DFT results

When YZrPt₆ (P4/mmm) is calculated with r2SCAN meta-GGA, the reflectivity at 450 nm is 64 %, the reflectivity at 550 nm is 58 %, the reflectivity at 633 nm is 58 % and the reflectivity at 650 nm is 58 %.
When an Al atom occupying a Si lattice site (Al_Si) in H-type lanthanum pyrosilicate (Wyckoff site 2i, x = 0.16, y = 0.19, z = 0.41) is calculated with r2SCAN with HSE06 band edges, the zero-phonon energy for electron capture at a centre of charge 0 is 5.45 eV, the relaxation energy for electron capture in charge state 0 is 1.29 eV, the average phonon energy for electron capture in charge state 0 is 56 meV, the lower-bound Huang-Rhys factor for capture of an electron by the defect with charge 0 is 22.9, the classical electron capture barrier for charge state 0 is 3.35 eV and the emission peak energy for radiative electron capture in charge state 0 is 4.16 eV.
When CuPSe (Pnma) is calculated with r2SCAN meta-GGA, the perceptual lightness L* is 67, the redness (a*) is -4, the CIE b* is -2 and the chroma C* is 5.
We ran HSE06 hybrid DFT on Cu₂WO₅ (C2/m) and found that its maximum absolute site-projected moment within Cu spheres is 0.75 Bohr magnetons and its maximum absolute site-projected moment within O spheres is 0.17 Bohr magnetons.
We ran r2SCAN meta-GGA on HfTiSnC (P-3m1) and found that its N(EF) including spin-orbit coupling is 0.47 per eV per atom.
We ran r2SCAN meta-GGA on Ni3RuPt2 (C2/m) and found that its volume per atom is 13.0 Å³ per atom.
We ran r2SCAN meta-GGA on Y₂ScHfN₄ (P2/m) (remark: metallic, and in good metals electrons carry most of the heat) and found that its B/G ratio is 1.33, its longitudinal sound velocity vL is 7.49 km s⁻¹, its speed of sound (transverse waves) is 4.58 km s⁻¹, its Debye sound velocity vD is 5.06 km s⁻¹, its T_Debye is 643 K and its minimum lattice contribution to the thermal conductivity is 1.7 W m-1 K-1.
When NdCu₄Au (F-43m) is calculated with r2SCAN meta-GGA, the shear modulus of elasticity is 36.4 GPa, the modulus of elasticity in tension is 99.5 GPa, the ν is 0.36, the D_calc is 10.7 g/cm3, the incompressibility K is 123 GPa and the universal anisotropy index A^U is 0.02.